Compound	Symmetry	Method	Remark	Result
bcc indium metal	-	DFT-PBE	-	unit-cell volume (2 atoms) 54.65 Å³
tetragonal La2Rh4CuBi3	P-4m2, No. 115	MACE-MPA-0 (machine-learned potential)	doubtful: it relaxed to a cell whose proportions differ from the given one's by over 8%	volume of the conventional unit cell (Z = 1) 222.2 Å³; volume per atom 22.22 Å³
monoclinic C10H10Cl2N2Pd	C2/m, No. 12	rVV10	-	volume of the conventional unit cell (Z = 2) 569.8 Å³
tetragonal HfZrRu2Bi2	P-4m2, No. 115	DFT (r2SCAN)	-	unit cell volume 131.8 Å³; number of formula units Z 1